{"formula": "AgCrP2S6", "sg": "P2/c", "xc": "r²SCAN+rVV10", "unit-cell volume (20 atoms) [Å³]": 405.4}
{"formula": "Bi4Te4SeS", "sg": "P2/m", "xc": "r²SCAN+rVV10", "unit cell volume [Å³]": 324.3, "number of atoms in the cell": 10}
{"formula": "Cd4HgSeTe4", "sg": "Imm2", "xc": "r2SCAN meta-GGA", "cell volume [Å³]": 680.0, "number of formula units Z": 2}
{"formula": "Cu3Ga2Al", "sg": "P4/mmm", "xc": "DFT-LDA", "conventional cell volume (Z = 1) [Å³]": 77.06}
{"formula": "SrSi2", "sg": "R-3m", "xc": "DFT-LDA", "volume of the conventional unit cell (hexagonal axes) [Å³]": 414.4, "number of formula units Z": 6, "volume per atom [Å³]": 23.02}
{"formula": "In2C", "sg": "P63/mmc", "xc": "DFT (PBEsol)", "conventional cell volume (6 atoms) [Å³]": 111.5}
{"formula": "Mg4SnSe2Te3", "sg": "R3m", "xc": "BEEF-vdW", "volume of the unit cell (hexagonal axes) [Å³]": 781.7, "number of atoms in the cell": 30}
{"formula": "Ti2OsRu3Si2", "sg": "Pn-3m", "xc": "r2SCAN meta-GGA", "unit cell volume (Z = 2) [Å³]": 213.6}
{"formula": "LiIrSc2", "sg": "Fm-3m", "xc": "DFT (PBEsol)", "unit-cell volume [Å³]": 270.0, "number of formula units Z": 4}
{"formula": "Nb2CrB2", "sg": "P4/mbm", "xc": "DFT-LDA", "conventional cell volume [Å³]": 109.9, "number of atoms in the cell": 10, "volume per atom [Å³]": 10.99}
{"formula": "SnTiMoSe6", "sg": "Cm", "xc": "DFT-LDA", "unit cell volume [Å³]": 381.2, "number of atoms in the cell": 18}
{"formula": "Y3SnTe2", "sg": "Immm", "xc": "r²SCAN+rVV10", "volume of the unit cell (Z = 2) [Å³]": 353.4}
{"formula": "CuMg2GaS4", "sg": "Pmn21", "xc": "r²SCAN+rVV10", "unit cell volume (16 atoms) [Å³]": 326.4}
{"formula": "L10 CoPt", "sg": "P4/mmm", "xc": "AM05", "unit cell volume (2 atoms) [Å³]": 25.67}
{"formula": "ordered Sn0.5Ge0.5Se", "sg": "Pmc21", "xc": "DFT-LDA", "conventional cell volume (8 atoms) [Å³]": 190.0}
{"formula": "In4Se5S", "sg": "Pm", "xc": "r2SCAN meta-GGA", "conventional cell volume [Å³]": 271.4, "number of formula units Z": 1, "volume per atom [Å³]": 27.14}
{"formula": "NbPd", "sg": "P4/nmm", "xc": "MS-PBEl", "unit-cell volume [Å³]": 65.64, "number of atoms in the cell": 4, "volume per atom [Å³]": 16.41}
{"formula": "Cs2TiF6", "sg": "Fm-3m", "xc": "r²SCAN+D3(BJ)-ATM+SOC", "volume of the unit cell (Z = 4) [Å³]": 722.6}
{"formula": "Ag8In8AsTe15", "sg": "C2", "xc": "HSEsol", "cell volume V [Å³]": 2065, "number of formula units Z": 2}
{"formula": "Cs2TlYBr6", "sg": "Fm-3m", "xc": "r²SCAN+rVV10", "unit cell volume [Å³]": 1626, "number of formula units Z": 4, "volume per atom [Å³]": 40.66}
{"formula": "Ca2PdH4", "sg": "I4/mmm", "xc": "r²SCAN+rVV10", "volume of the unit cell (14 atoms) [Å³]": 170.7}
{"formula": "Sr2MnZrO6", "sg": "Fm-3m", "xc": "r²SCAN+U", "conventional cell volume [Å³]": 496.4, "number of atoms in the cell": 40}
{"formula": "Zn3Ag3Al2", "sg": "P-62m", "xc": "r2SCAN meta-GGA", "unit cell volume (Z = 1) [Å³]": 129.0}
{"formula": "Zn3CrO6", "sg": "R3", "xc": "r2SCAN meta-GGA", "conventional cell volume (hexagonal axes, Z = 3) [Å³]": 318.0}
{"formula": "In3Al2P5", "sg": "Cm", "xc": "SevenNet-l3i5 (machine-learned potential)", "unit cell volume [Å³]": 481.4, "number of formula units Z": 2, "volume per atom [Å³]": 24.07}
{"formula": "Ag4Br3Cl", "sg": "Pm-3m", "xc": "DFT (PBEsol)", "unit cell volume [Å³]": 177.6, "number of formula units Z": 1}
{"formula": "Tl2Te3", "sg": "C2/c", "xc": "DFT (PBEsol)", "unit cell volume (20 atoms) [Å³]": 631.4, "volume per atom [Å³]": 31.57}
{"formula": "BeB2CN4", "sg": "P1", "xc": "rev-vdW-DF2", "unit cell volume (8 atoms) [Å³]": 71.60}
{"formula": "K2TaNiSe4", "sg": "C2/c", "xc": "r²SCAN+rVV10", "unit-cell volume [Å³]": 904.0, "number of formula units Z": 4}
{"formula": "C17H13F4NOS", "sg": "P-1", "xc": "r²SCAN+rVV10", "cell volume [Å³]": 708.2, "number of atoms in the cell": 74}
{"formula": "SrPb2As2", "sg": "R-3m", "xc": "r²SCAN+rVV10", "unit-cell volume (hexagonal axes) [Å³]": 449.5, "number of formula units Z": 3}
{"formula": "Cu2In5O4Cl4", "sg": "Pmmn", "xc": "r2SCAN meta-GGA", "volume of the conventional unit cell [Å³]": 597.0, "number of formula units Z": 2}